According to r2SCAN, the lithium silver fluoride LiAg2F4 (Fddd) has a site-resolved magnetic moment (Ag) of 0.31 Bohr magnetons and a site-resolved magnetic moment (F) of 0.09 Bohr magnetons.
At the r2SCAN+U+rVV10 level, VN2F4 (P2/m) shows a site-resolved magnetic moment (V) of 0.77 Bohr magnetons.